KZnSb (P6$_{3}$/mmc) by DFT (PBE) => calculated density 3.87 g/cm3, formation energy ΔE$_{cp}$ relative to the most competing phases -93 meV atom⁻¹, cohesive energy of the solid 1.97 eV per atom